{"compound": "BaTaTe3", "space_group": "No. 194", "method": "r2SCAN+rVV10", "total spin moment [μB/formula unit]": 0.00}
{"compound": "GdIn3Ga8F36", "space_group": "No. 143", "method": "DFT (r2SCAN)", "remark": "the magnetic order is undecided", "total spin moment [μB/formula unit]": 7.00}
{"compound": "CrCoSi6As6", "space_group": "No. 4", "method": "DFT (PBE)", "remark": "another spin order may be lower", "total spin moment [μB/formula unit]": 3.00}
{"compound": "InGaS3", "space_group": "Cmc21", "method": "r2SCAN+rVV10", "total spin moment [μB/formula unit]": 0.00}
{"compound": "RaSiTeSe2", "space_group": "No. 62", "method": "DFT (r2SCAN)", "total spin moment [μB/formula unit]": 0.00}
{"compound": "Sc2Ti2N3", "space_group": "No. 166", "method": "DFT (r2SCAN)", "total spin moment [μB/formula unit]": 0.00}
{"compound": "Fe3CoPt3Ni5", "space_group": "No. 25", "method": "DFT-LDA", "remark": "another spin order may be lower", "total spin moment [μB/formula unit]": 14.31}
{"compound": "Mg4N2Se", "space_group": "No. 166", "method": "r2SCANh", "total spin moment [μB/formula unit]": 0.00}
{"compound": "TaOsGa2", "space_group": "Cmcm", "method": "DFT (r2SCAN)", "total spin moment [μB/formula unit]": 0.00}
{"compound": "orthorhombic strontium stannate", "space_group": "No. 62", "method": "r2SCAN+rVV10", "total spin moment [μB/formula unit]": 0.00}
{"compound": "Y5Ge3", "space_group": "No. 193", "method": "r2SCAN+rVV10", "total spin moment [μB/formula unit]": 0.00}
{"compound": "In4AlN5", "space_group": "C2221", "method": "DFT (r2SCAN)", "total spin moment [μB/formula unit]": 0.00}
{"compound": "Sc3Si4Bi3", "space_group": "P21/c", "method": "r2SCAN+rVV10", "total spin moment [μB/formula unit]": 0.00}
{"compound": "MnZnF4", "space_group": "No. 30", "method": "DFT (PBEsol)", "remark": "not the ground state", "total spin moment [μB/formula unit]": 5.00}
{"compound": "AgCdAlTe3", "space_group": "No. 21", "method": "r2SCANh", "total spin moment [μB/formula unit]": 0.00}
{"compound": "NaMoF6", "space_group": "No. 12", "method": "r2SCAN+U", "total spin moment [μB/formula unit]": 1.00}
{"compound": "Ba2CaB2N4", "space_group": "R-3m", "method": "hybrid DFT (HSE06)", "total spin moment [μB/formula unit]": 0.00}
{"compound": "Li2PdF4", "space_group": "No. 12", "method": "DFT (r2SCAN)", "total spin moment [μB/formula unit]": 0.00}
{"compound": "Zr2V3Ru", "space_group": "No. 194", "method": "DFT (r2SCAN)", "total spin moment [μB/formula unit]": 0.00}
{"compound": "Y3Mg2Ga3", "space_group": "No. 193", "method": "DFT (PBE)", "total spin moment [μB/formula unit]": 0.00}
{"compound": "Nb3Al3C", "space_group": "Fd-3m", "method": "DFT (r2SCAN)", "total spin moment [μB/formula unit]": 0.00}
{"compound": "LiSr2Mg2N3", "space_group": "P63/mmc", "method": "r2SCAN+rVV10", "total spin moment [μB/formula unit]": 0.00}
{"compound": "TlMnF4", "space_group": "No. 15", "method": "r2SCAN+U", "total spin moment [μB/formula unit]": 4.00}
{"compound": "B2 TiAu", "space_group": "Pm-3m", "method": "DFT (PBEsol)", "remark": "doubtful; another spin order may be lower", "total spin moment [μB/formula unit]": 0.67}